{"formula": "Fe2Ir", "sg": "Cmcm", "xc": "Meep, on r2SCAN", "contrast of the mask's dense lines [%]": 93.8, "mask's difference in best focus between two pitches [nm]": 11.8}
{"formula": "rhombohedral NiB2SiO6", "sg": "R-3", "xc": "GAM", "formation energy [eV/atom]": -1.76}
{"formula": "monoclinic ZnNaRbS2", "sg": "C2/c", "xc": "hybrid DFT (HSE06)", "lowest optical phonon at the zone centre (negative if imaginary) [cm⁻¹]": 42.84}
{"formula": "triclinic Ba3Nb2O18P4", "sg": "P-1", "xc": "DFT (r2SCAN)", "elastic constant (C45) [GPa]": 10.6, "elastic constant (C46) [GPa]": 5.4, "elastic constant (C56) [GPa]": -4.1}
{"formula": "rhombohedral Al2CoFe4", "sg": "R-3m", "xc": "DFT (r2SCAN)", "remark": "doubtful: it includes the strain energy of another functional's geometry", "formation energy [eV/atom]": -0.17}
{"formula": "gamma-ZrH", "xc": "DFT (r2SCAN)", "ratio of the second-greatest to the greatest of the three principal plasma energies": 0.62, "share of sunlight that a flat surface absorbs [%]": 46, "transmittance of daylight through a film 10 nm thick [%]": 28, "plasmonic quality −ε1/ε2 at 633 nm": 0.00, "reflectance at 633 nm [%]": 50, "contrast of the reflectance between polarisations at 633 nm [points]": 5}
{"formula": "orthorhombic Ga6Cu6Sc", "sg": "Immm", "xc": "DFT (r2SCAN)", "permittivity at 633 nm (ε1)": -1.6, "permittivity at 633 nm (ε2)": 24}
{"formula": "tetragonal BiCu4SrP2", "sg": "P4/mmm", "xc": "DFT (r2SCAN)", "unscreened plasma energy of free electrons [eV]": 4.46, "least unscreened plasma energy over polarisations [eV]": 3.86, "lowest plasmon [eV]": 14.80, "sunlight absorbed by an opaque piece [%]": 48, "daylight through a 10 nm film [%]": 45, "width of hyperbolic range [eV]": 0.00}
{"formula": "orthorhombic SmPS", "sg": "Pnma", "case": "at 300 kelvin", "xc": "DFT (r2SCAN)", "lattice thermal conductivity within one 100 nm grain (a) [W/(m K)]": 4.4, "lattice thermal conductivity within one 100 nm grain (b) [W/(m K)]": 5.8, "lattice thermal conductivity within one 100 nm grain (c) [W/(m K)]": 1.9}
{"formula": "orthorhombic OsY3", "sg": "Pnma", "xc": "DFT (r2SCAN)", "interband ε2 (3 eV)": 14, "interband ε2 (5 eV)": 5.9}
{"formula": "tetragonal CdCo2Mg", "sg": "P4/mmm", "xc": "MACE-MPA-0 (machine-learned potential)", "remark": "not the ground state", "elastic constant C44 [GPa]": 77.25, "Poisson's ratio (Hill average)": 0.311}
{"formula": "trigonal LaSc3B4O12", "case": "at 300 kelvin", "xc": "DFT (r2SCAN)", "lattice thermal conductivity (a) [W/(m K)]": 2.9, "lattice thermal conductivity (b) [W/(m K)]": 2.9, "lattice thermal conductivity (c) [W/(m K)]": 2.7, "experimental value": "LaSc3B4O12 (monoclinic, C2/c): thermal conductivity = 3.2 W/(m K) (single crystal, 300 K, undoped); LaSc3B4O12 (phase not stated): thermal conductivity = 3.52 W/(m K) (undoped host)"}